{"formula": "BaBeSiO4", "sg": "No. 8", "xc": "r²SCAN", "formation energy [eV per atom]": -3.18}
{"formula": "Y3BiRu4O14", "sg": "No. 166", "xc": "r²SCAN", "formation energy [eV per atom]": -2.15}
{"formula": "MgTaRh2", "sg": "No. 225", "xc": "DFT-LDA", "remark": "doubtful: it includes the strain energy of another functional's geometry", "formation energy [eV per atom]": -0.54}
{"formula": "CuMnP2O7", "sg": "No. 5", "xc": "r²SCAN+U", "formation energy [eV per atom]": -2.16}
{"formula": "CuIr2O6", "sg": "P42/mnm", "xc": "r²SCAN", "formation energy [eV per atom]": -0.84}
{"formula": "TiSiCSn", "sg": "No. 160", "xc": "PET-OMat-S (machine-learned potential)", "formation energy [eV per atom]": 0.55}
{"formula": "MnFe2Ni9", "sg": "No. 123", "xc": "r²SCAN", "formation energy [eV per atom]": -0.16}
{"formula": "Mg4PtPdGe2", "sg": "No. 187", "xc": "PET-OMat-S (machine-learned potential)", "formation energy [eV per atom]": -0.49}
{"formula": "Ni2IrZn6", "sg": "P-3m1", "xc": "r²SCAN", "formation energy [eV per atom]": -0.16}
{"formula": "NaYPuCl6", "sg": "P-31c", "xc": "r²SCAN+U", "formation energy [eV per atom]": -2.38}
{"formula": "Sr2Ge4Te5S", "sg": "No. 12", "xc": "r²SCAN", "formation energy [eV per atom]": -0.62}
{"formula": "LiAgTe", "sg": "F-43m", "xc": "r²SCAN", "formation energy [eV per atom]": -0.60}
{"formula": "YPtGeSi", "sg": "No. 63", "xc": "r²SCAN", "formation energy [eV per atom]": -1.01}
{"formula": "low-temperature monoclinic barium bismuth oxide", "sg": "No. 14", "xc": "GGA-PBEsol", "formation energy [eV per atom]": -1.94}
{"formula": "Am2O2Cl", "sg": "No. 164", "xc": "r²SCAN", "formation energy [eV per atom]": -3.03}
{"formula": "La3CuGeS7", "sg": "No. 173", "xc": "r²SCAN", "formation energy [eV per atom]": -1.80}
{"formula": "Y3Ag4Ge4", "sg": "Immm", "xc": "r²SCAN", "formation energy [eV per atom]": -0.57}
{"formula": "TiSn2S5Se", "sg": "No. 156", "xc": "rVV10", "formation energy [eV per atom]": -0.74}
{"formula": "Lu6As2PSb3", "sg": "C2/m", "xc": "DFT-LDA", "remark": "doubtful: it includes the strain energy of another functional's geometry", "formation energy [eV per atom]": -1.26}
{"formula": "K2PtO2", "sg": "No. 36", "xc": "GGA-PBEsol", "formation energy [eV per atom]": -1.08}
{"formula": "MnIr2Al4", "sg": "No. 166", "xc": "optB88-vdW", "remark": "doubtful: it includes the strain energy of another functional's geometry", "formation energy [eV per atom]": -0.74}
{"formula": "BaCa3Cu", "sg": "No. 221", "xc": "r²SCAN", "formation energy [eV per atom]": -0.01}
{"formula": "FrHgF4", "sg": "No. 15", "xc": "r²SCAN", "formation energy [eV per atom]": -1.91}
{"formula": "SrTaSbO6", "sg": "P312", "xc": "DFT-LDA", "remark": "doubtful: it includes the strain energy of another functional's geometry", "formation energy [eV per atom]": -2.74}
{"formula": "Zr6SiBi2", "sg": "No. 189", "xc": "r²SCAN", "formation energy [eV per atom]": -0.61}
{"formula": "Mg3ZnS4", "sg": "No. 166", "xc": "HSE", "remark": "doubtful: it includes the strain energy of another functional's geometry", "formation energy [eV per atom]": -1.32}
{"formula": "MgCdPb4S2Se4", "sg": "Cm", "xc": "rSCAN", "formation energy [eV per atom]": -0.79}
{"formula": "PmNiGa3", "sg": "I4mm", "xc": "r²SCAN", "formation energy [eV per atom]": -0.66}
{"formula": "RuVMo2N2", "sg": "Amm2", "xc": "MACE-MPA-0 (machine-learned potential)", "formation energy [eV per atom]": -0.29}
{"formula": "Ag2VF6", "sg": "P42/mnm", "xc": "r²SCAN+U", "formation energy [eV per atom]": -2.24}
{"formula": "AgTiPS5", "sg": "No. 2", "xc": "r²SCAN+rVV10", "formation energy [eV per atom]": -0.72}
{"formula": "Ta5NbRu6", "sg": "No. 71", "xc": "r²SCAN", "formation energy [eV per atom]": -0.41}